DFT (r2SCAN) gives Co-doped PdSn4 (Co on 1/4 Pd sites) a volumetric change from elements to compound of -4.81 %, a formation enthalpy of -0.190 eV/atom and a decomposition energy (compound minus competing phases) of 0.00055 eV/atom. PBEsol+DMFT at 600 K with a fixed double counting gives InVTi2 (P4/mmm) a magnetic-ion contribution to the states at the poorer edge of the DMFT gap (0 if there is no gap or a wide band sets it) of 0.00 % and an electronic heat capacity coefficient by DMFT of 14.72 mJ/(mol K²). DFT (r2SCAN) predicts that W2CoNi6 (C2/m) has an energy above the ground-state hull of 97 meV per atom, a cohesive energy (E_coh) of 5.36 eV/atom, an electronic DOS g(E_F) of 0.76 per eV per atom, a band-structure Sommerfeld coefficient γ_band of 16.20 mJ/(mol K²), a ρ of 12.44 g cm⁻³ and an E_form (SOC) of 0.041 eV/atom. PET-MAD, harmonic, at constant volume, on a structure that the potential relaxed and DFT didn't predicts that Cu2WBa (P-3m1) has a lattice specific heat C_v at 298 K (harmonic phonons, ML potential) of 96.8 J/(mol K).